Simulation summary

compound	space group	functional	result
tetragonal RbAgCuBr4	I-4m2	DFT (PBEsol)	volume of the conventional unit cell 476.2 Å³; number of formula units Z 2; volume per atom 34.01 Å³
BiMgI2	R-3m	rev-vdW-DF2	volume of the conventional unit cell (hexagonal axes, Z = 6) 869.8 Å³
trigonal Cd5HgS6	P3m1	Stillinger-Weber (force field)	volume of the conventional unit cell 298.6 Å³; number of formula units Z 1
monoclinic LaPd9Au3	C2/m	DFT (r2SCAN)	volume of the conventional unit cell 450.6 Å³; number of formula units Z 2
Cu2HgSnTe4	I-4	DFT (r2SCAN)	volume of the conventional unit cell (16 atoms) 483.8 Å³
B2 CoHf	Pm-3m	DFT (PBEsol)	volume of the conventional unit cell (2 atoms) 30.23 Å³
orthorhombic Ti3SnO8	Immm	DFT (r2SCAN)	volume of the conventional unit cell 260.2 Å³; number of formula units Z 2; volume per atom 10.84 Å³
HgSiCS	P3m1	PBE+D3(BJ)	volume of the conventional unit cell (4 atoms) 62.76 Å³